First-principles data

Co$_{4}$GeSi$_{3}$ in R3, no. 146; GGA-PBE; unit cell volume (hexagonal axes): 271.8 Å³; number of atoms in the cell: 24
Ru$_{6}$GeAs in R$\bar{3}$m, no. 166; GGA-PBEsol; unit cell volume (hexagonal axes): 332.0 Å³; number of atoms in the cell: 24